LaCuGe [P-6m2] by PBEsol -> unit cell volume 63.82 Å³, number of formula units Z 1
TiMoAl6 [P4/mmm] by PBE -> unit cell volume (Z = 1) 123.4 Å³, volume per atom 15.43 Å³
rock-salt strontium telluride [Fm-3m] by r²SCAN -> unit cell volume (Z = 4) 302.2 Å³
Ni3Sc12N12H2 [Immm] by r²SCAN -> unit cell volume 622.9 Å³, number of atoms in the cell 58
V3Se2 [I4/mmm] by LDA -> unit cell volume 156.0 Å³, number of formula units Z 2
SnSbTe3 [P21/m] by vdW-DF-cx -> unit cell volume (10 atoms) 316.1 Å³, volume per atom 31.61 Å³
Zr2V4TaMoGe4 [I4mm] by HSE06 -> unit cell volume (Z = 2) 374.2 Å³
NdB6 [Pm-3m] by optB88-vdW -> unit cell volume (7 atoms) 70.63 Å³, volume per atom 10.09 Å³
ZrTiSn [Pnma] by r²SCAN -> unit cell volume (12 atoms) 253.1 Å³, volume per atom 21.09 Å³
CdMg3S3Se [Pmm2] by PBEsol+D3(BJ)-ATM -> unit cell volume 186.5 Å³, number of formula units Z 1, volume per atom 23.31 Å³
tantalum disilicide (TaSi2) [C2/m] by PBEsol -> unit cell volume 191.0 Å³, number of formula units Z 4, volume per atom 15.92 Å³
KTlSe2 [I4/mcm] by HSE06 -> unit cell volume 479.7 Å³, number of atoms in the cell 16